Computed values

ordered Hf0.5Ti0.5C [R-3m, #166] by r²SCAN+DMFT at 600 K with a fixed double counting → percentage of magnetic-ion-derived states at the poorer edge of the DMFT gap Eg, reported as 0 if Eg is zero or set by a wide band 0.00 %
rhombohedral barium titanate, O 1s core level by hybrid DFT (HSE06) → EB referred to the valence-band maximum (VBM) 526.19 eV
Ti2AlN (10-10)/WC (10-10) interface by r²SCAN+rVV10 → interfacial work of separation 3.03 J/m2, shortest nearest-neighbor distance across the interface 2.05 Å, Φ(film) − Φ(substrate) -1.39 eV
yttrium monobromide [R-3m, #166] by hybrid DFT (HSE06) → theoretical band gap 0.75 eV
CeBe13 [Fm-3c] by DFT (r2SCAN) → L* (CIELAB colour) 74, a* coordinate in CIELAB color space 1, b* -3, CIELAB chroma 3
La2NiSnS6 [Pmc21, #26] by r²SCAN+rVV10 → volume 21.3 Å³ per atom
TaMo2Te2Se4 [P3m1, #156] by r²SCAN+rVV10 → tantalum 5d density of states at the Fermi energy per eV per tantalum atom 0.75, molybdenum 4d density of states at the Fermi energy per eV per molybdenum atom 0.008, tellurium 5s density of states at the Fermi energy per eV per tellurium atom 0.001, tellurium 5p density of states at the Fermi energy per eV per tellurium atom 0.28, selenium 4p density of states at the Fermi energy per eV per selenium atom 0.004
defect pyrochlore CsFe2F6 [Pnma, #62] by r²SCAN+U → ⟨V_Bader⟩(Cs) 36.2 Å³, ⟨V_Bader⟩(Fe) 8.4 Å³, ⟨V_Bader⟩(F) 14.6 Å³